Computed values

[rev-vdW-DF2] c-ZrO2: cell volume V = 132.2 Å³, number of formula units Z = 4